Simulation summary

With r2SCAN, we obtain for monoclinic SrN (C2/m) a unit-cell volume of 341.9 Å³, a number of atoms in the cell of 16 and a volume per atom of 21.37 Å³. With MACE-MPA-0 (machine-learned potential), we obtain for NdAlSi2 (P-3m1) a volume of the conventional unit cell of 165.8 Å³ and a number of formula units Z of 2.